Computed values

CrNb2Se6 [P-1] / r2SCAN+rVV10 / incompressibility: 34 GPa
zinc gallium aluminum arsenide (ZnGa8Al3As12) [P-42m, tetragonal] / r2SCAN / shear modulus G: 38 GPa / elastic modulus: 96 GPa
Ca2Ag3Zn2 [C2/m] / r2SCAN / average Bader volume per Ca atom: 14.8 Å³ / average Bader volume per Ag atom: 25.4 Å³ / average Bader volume per Zn atom: 20.5 Å³
Cs5RbAu6 [Immm] / r2SCAN / principal EFG component V_zz at the Rb site: 0.32 ×10²¹ V/m² / EFG asymmetry parameter η at the Rb site: 0.07 / abs(C_Q) for Rb: 1.04 MHz / max. NQR freq. (Rb): 0.522 MHz